Computed values

crystal, space group, theory, result
triclinic In₃Au₆BiSb₂, P1, PBEsol, conventional cell volume 260.5 Å³; number of atoms in the cell 12; volume per atom 21.71 Å³
monoclinic BiScO₄, P2/c, HSE06, conventional cell volume (12 atoms) 149.9 Å³
rhombohedral ZnCd₃STe₃, R3m, HSE06, "conventional cell volume (hexagonal axes, 24 atoms) 744.8 Å³"
monoclinic GaAlO₃, Cm, PET-OMAD-S (machine-learned potential), conventional cell volume 200.0 Å³; number of formula units Z 4
MgZnBe3Se3S2, Cmc21, r2SCAN+rVV10, conventional cell volume (40 atoms) 742.0 Å³
tetragonal Zr₂CuSb₃, P4̄m2, r2SCAN+rVV10, conventional cell volume (Z = 1) 131.5 Å³; volume per atom 21.92 Å³
alpha-ZrSi, Pnma, PBEsol, conventional cell volume 138.3 Å³; number of atoms in the cell 8
tetragonal In₃Se, I4/mmm, HSE06, conventional cell volume (Z = 4) 426.7 Å³
trigonal Hg₂NbF₆, P3̄1m, r2SCAN, conventional cell volume (Z = 1) 150.4 Å³
orthorhombic WGe₂SiO₈, Cmm2, r2SCAN, conventional cell volume (Z = 2) 227.9 Å³
Mn2Ni3Si3, P21/m, r2SCAN, conventional cell volume (80 atoms) 964.8 Å³; volume per atom 12.06 Å³
RbBaNpO4, I4mm, r2SCAN, conventional cell volume 261.8 Å³; number of formula units Z 2
orthorhombic Ga₄As₃Bi, Amm2, r2SCAN, conventional cell volume (Z = 2) 398.9 Å³
orthorhombic calcium titanate, -, rigid-ion Morse (force field), conventional cell volume (20 atoms) 224.7 Å³; volume per atom 11.23 Å³
tetragonal Sr₁₆Fe₁₆O₄₇, I4/mmm, r2SCAN+U, conventional cell volume (158 atoms) 1839 Å³; volume per atom 11.64 Å³
α-molybdenum disilicide, I4/mmm, revPBE, conventional cell volume 82.18 Å³; number of formula units Z 2; volume per atom 13.70 Å³
cubic calcium hexafluorosilicate, Fm3̄m, PET-MAD-S 1.6 (machine-learned potential), conventional cell volume (32 atoms) 488.3 Å³
cubic MgMo₅S₈, F4̄3m, r2SCAN+SOC, conventional cell volume (56 atoms) 1037 Å³; volume per atom 18.52 Å³
D022 TaPd3, I4/mmm, PBEsol, conventional cell volume 119.7 Å³; number of atoms in the cell 8
In3As2Sb, I-4m2, LDA, conventional cell volume 355.3 Å³; number of atoms in the cell 12
rhombohedral TaInO₂, R3̄m, LDA, "conventional cell volume (hexagonal axes, Z = 3) 165.3 Å³"
orthorhombic PdAg, Pmma, vdW-DF-C09, conventional cell volume 62.67 Å³; number of formula units Z 2
rhombohedral CoNiAl₆, R3m, SevenNet-0 (machine-learned potential), conventional cell volume (hexagonal axes) 356.3 Å³; number of atoms in the cell 24; volume per atom 14.84 Å³
orthorhombic LaCoAl₄, Pmma, PBE, conventional cell volume 219.2 Å³; number of formula units Z 2